DFT results

Sr2BiInS5 (space group Cmc21) was studied in PET-OMat-S+D3(BJ) (machine-learned potential), where its volume of the unit cell (Z = 4) equals 884.6 Å³.
Cd2HgZnSe4 (space group P3m1) was studied in SevenNet-0 (machine-learned potential), where its volume of the unit cell equals 228.6 Å³ and its number of formula units Z equals 1.
Within r²SCAN+rVV10, Rb₂ICl (space group Fm-3m) is found to have a volume of the unit cell of 578.6 Å³ and a number of formula units Z of 4.
MgAgAlSe3 (space group Cc) was studied in DFT (PBEsol) (remark: doubtful: it relaxed to a cell whose proportions differ from the given one's by over 8%), where its volume of the unit cell equals 595.1 Å³ and its number of atoms in the cell equals 24.